We ran HSEsol on Mg2ZnC3N6 (C2/m) and found that its cell volume V (Z = 2) is 254.0 Å³.
When Ru2Co4Cu (R3m) is calculated with MACE-MPA-0 (machine-learned potential), the cell volume V (hexagonal axes) is 255.0 Å³ and the number of formula units Z is 3.
When MnZn12 (Im-3) is calculated with MACE-MPA-0 (machine-learned potential), the cell volume V is 401.0 Å³ and the number of atoms in the cell is 26.
We ran r2SCAN on Mn2Ni5Ge (Pbam) and found that its volume of the conventional unit cell is 186.1 Å³ and its number of formula units Z is 2.
We ran PBE on hexagonal FeTe (P6_3/mmc) and found that its unit cell volume (Z = 2) is 74.29 Å³.
We ran LDA on Pb2ZrSnO6 (Pmm2) and found that its cell volume V (10 atoms) is 137.5 Å³.
When InGa2Al3Sb6 (Pm) is calculated with PBEsol, the cell volume (12 atoms) is 357.7 Å³.
We ran r²SCAN+rVV10 on C5H8N4O (P2_1/c) and found that its cell volume V (72 atoms) is 663.1 Å³ and its volume per atom is 9.210 Å³.
We ran r²SCAN+rVV10 on ThMo6Se3S5 (R3) and found that its unit cell volume (hexagonal axes, 45 atoms) is 857.7 Å³.
We ran r2SCAN on WBeB (P-6m2) and found that its unit cell volume (Z = 1) is 27.69 Å³.
When MnAs2O4 (P4_2/mbc) is calculated with CHGNet 0.3.0 (machine-learned potential) (remark: not the ground state), the unit cell volume (28 atoms) is 451.4 Å³.
We ran r2SCAN on K6Cu3MnTa2Se4S8 (Fddd) and found that its unit cell volume (192 atoms) is 5138 Å³ and its volume per atom is 26.76 Å³.